Calculations on monoclinic Pb2Zn2SeSTe2 (Pm) (fixed Pb2Sn2SeSTe2 cell) with DD-RSH-CAM+SOC (remark: doubtful: a control may not isolate what it is meant to, or may not be quite as described) yield a theoretical bandgap of 0.88 eV. Calculations on hexagonal YRh2Ir3 (P6/mmm) with r²SCAN yield a theoretical bandgap of 0.00 eV. Calculations on tetragonal PtTeO4 (I-4) with B1WC yield a theoretical bandgap of 1.44 eV. With r²SCAN, we obtain for EuPdSn (Pnma) a theoretical bandgap of 0.00 eV. Experiment gives PdCu3 (Fm-3m) a band gap of 0 eV (a metal, no gap). With GGA-PBEsol, we obtain for tetragonal PdCu3 (I4/mmm) a theoretical bandgap of 0.00 eV. With WC, we obtain for β-NiGa a theoretical bandgap of 0.00 eV. Calculations on tetragonal ScZr2Al (P4/mmm) with r²SCAN yield a theoretical bandgap of 0.00 eV. Calculations on monoclinic Tl2(SeO3)3 (P2_1/c) with HSE06 yield a theoretical bandgap of 3.72 eV. With HSE06, we obtain for monoclinic Zn2Ni9O13 (C2/m) a theoretical bandgap of 0.00 eV. With MGGAC, we obtain for ErAlB2O6 (R-3) a theoretical bandgap of 4.34 eV. With LDA, we obtain for triclinic Pt10SnGe (P-1) a theoretical bandgap of 0.00 eV. Calculations on monoclinic TlCuTiSe3 (P2_1/m) with HSE06 yield a theoretical bandgap of 0.85 eV.